First-principles data

We ran DFT (LDA) on a (101) film of CuInSn (≈11-Å-thick layer, film plane {111} in the underlying cubic frame, outermost In exchanged for Bi) and found that its theoretical Eg is 0.00 eV.